{"formula": "cubic PtMoNb2", "sg": "#225", "xc": "r2SCAN", "cell volume V [Å³]": 267.2, "number of atoms in the cell": 16}
{"formula": "Ti5Mo", "sg": "P-1", "xc": "r2SCAN", "cell volume V [Å³]": 100.8, "number of formula units Z": 1, "volume per atom [Å³]": 16.80}
{"formula": "tetragonal Ir2KSi2", "sg": "#139", "xc": "r2SCAN", "cell volume V (Z = 2) [Å³]": 184.8, "volume per atom [Å³]": 18.48}
{"formula": "orthorhombic GaRh2As", "sg": "#26", "xc": "r2SCAN", "cell volume V [Å³]": 122.4, "number of atoms in the cell": 8}
{"formula": "cubic SnRhMnTi", "sg": "#216", "xc": "r2SCAN", "cell volume V [Å³]": 235.2, "number of formula units Z": 4}
{"formula": "orthorhombic Fe2O3", "sg": "#44", "xc": "r2SCAN+U", "cell volume V [Å³]": 162.1, "number of formula units Z": 2, "volume per atom [Å³]": 16.21}
{"formula": "Lu8Si5C", "sg": "I-4", "xc": "r2SCAN+D3(BJ)", "cell volume V (Z = 2) [Å³]": 581.1}
{"formula": "rhombohedral InYS2", "sg": "#166", "xc": "SevenNet-l3i5 (machine-learned potential)", "cell volume V (hexagonal axes) [Å³]": 312.6, "number of atoms in the cell": 12}
{"formula": "cubic Co4ReY", "sg": "#216", "xc": "MACE-MPA-0 (machine-learned potential)", "cell volume V (24 atoms) [Å³]": 332.1, "volume per atom [Å³]": 13.84}
{"formula": "trigonal Mo2WS6", "sg": "#156", "xc": "rev-vdW-DF2", "cell volume V [Å³]": 160.7, "number of atoms in the cell": 9}
{"formula": "orthorhombic Co2SrO3", "sg": "#65", "xc": "MACE-MPA-0 (machine-learned potential)", "cell volume V (12 atoms) [Å³]": 172.0}
{"formula": "tetragonal UOS", "sg": "#129", "xc": "PET-OMat-S (machine-learned potential)", "cell volume V [Å³]": 97.24, "number of formula units Z": 2}